Sn2Te3 in R-3m was studied in vdW-DF3-opt2, where its total spin moment equals 0.00 μB/formula unit.
Within PBE+U, Mg3Ni3VO8 in C2/m (remark: another spin order may be lower) is found to have a total spin moment of 7.01 μB/formula unit.